Simulation summary

- Au2InAlS2Se2 in C2, -2% biaxial strain in the (010) plane: r2SCAN ΔE vs. the undeformed cell 4.348 meV atom⁻¹, mean in-plane normal stress in the tension-positive convention -1.441 GPa
- B$_{2}$C$_{2}$La$_{3}$N$_{2}$ in C2/m, (100) in-plane biaxial strain of +1%, no out-of-plane cell relaxation: CHGNet 0.3.0 (machine-learned potential) ΔE vs. the undeformed cell 1.498 meV atom⁻¹, mean in-plane normal stress in the tension-positive convention 1.414 GPa
- CoFeNi$_{2}$ in P4/mmm, (001) in-plane biaxial strain of -1%: MEAM (force field) ΔE vs. the undeformed cell 2.140 meV atom⁻¹, mean in-plane normal stress in the tension-positive convention -3.080 GPa
- ordered Ba$_{0.8}$Sr$_{0.2}$Te in R$\bar{3}$m, +3.6% [0001] uniaxial strain: PBEsol ΔE vs. the undeformed cell 5.336 meV atom⁻¹, axial stress under uniaxial loading (tensile positive) 1.216 GPa
- 3R-MoTe2 in R3m, +3% biaxial strain in the (0001) plane: rev-vdW-DF2 ΔE vs. the undeformed cell 19.33 meV atom⁻¹, mean in-plane normal stress in the tension-positive convention 3.921 GPa
- CSi in I2$_{1}$2$_{1}$2$_{1}$, (001) in-plane biaxial strain of -1%: PET-OMAD-S (machine-learned potential) ΔE vs. the undeformed cell 2.024 meV atom⁻¹, mean in-plane normal stress in the tension-positive convention -3.014 GPa
- Ba$_{2}$F$_{2}$OSe$_{2}$V$_{2}$ in I4/mmm, -0.75% [100] uniaxial strain: SevenNet-0 (machine-learned potential) (remark: not the ground state) ΔE vs. the undeformed cell 0.243 meV atom⁻¹, axial stress under uniaxial loading (tensile positive) -0.505 GPa
- CdMgS$_{3}$Sn in P3m1, (11$\bar{2}$0) in-plane biaxial strain of +1%: PBEsol ΔE vs. the undeformed cell 1.542 meV atom⁻¹, mean in-plane normal stress in the tension-positive convention 1.201 GPa
- Na in Im$\bar{3}$m, (111) in-plane biaxial strain of -1.5%: EAM (force field) ΔE vs. the undeformed cell 0.916 meV atom⁻¹, mean in-plane normal stress in the tension-positive convention -0.251 GPa
- W in Im$\bar{3}$m, -1.5% [110] uniaxial strain: GFN1-xTB (tight binding) ΔE vs. the undeformed cell 4.279 meV atom⁻¹, axial stress under uniaxial loading (tensile positive) -5.612 GPa
- NiAs-type BaO in P6$_{3}$/mmc, +2.4% strain along [1$\bar{1}$00], no Poisson relaxation: PBEsol ΔE vs. the undeformed cell 3.572 meV atom⁻¹, axial stress under uniaxial loading (tensile positive) 2.613 GPa
- ordered Ta$_{0.5}$Nb$_{0.5}$Sn$_{2}$ in I422, (110) in-plane biaxial strain of +4.5%: SevenNet-l3i5 (machine-learned potential) ΔE vs. the undeformed cell 39.66 meV atom⁻¹, mean in-plane normal stress in the tension-positive convention 5.565 GPa
- YAlGeO5 in Pbam, +4.5% biaxial strain in the (010) plane, other dimensions held: r2SCAN ΔE vs. the undeformed cell 51.97 meV atom⁻¹, mean in-plane normal stress in the tension-positive convention 15.99 GPa
- Ga2TeSe in P-6m2, -2.4% uniaxial strain along [11-20]: r2SCAN+D3(BJ) ΔE vs. the undeformed cell 4.322 meV atom⁻¹, axial stress under uniaxial loading (tensile positive) -2.135 GPa
- ordered Cd$_{0.5}$Zn$_{0.5}$O in P3m1, +1% strain along [1$\bar{1}$00], no Poisson relaxation: PBEsol+D3 ΔE vs. the undeformed cell 0.654 meV atom⁻¹, axial stress under uniaxial loading (tensile positive) 1.468 GPa
- Ba$_{2}$HfOS$_{3}$ in Immm, (001) in-plane biaxial strain of -0.5%: PBEsol ΔE vs. the undeformed cell 0.834 meV atom⁻¹, mean in-plane normal stress in the tension-positive convention -1.055 GPa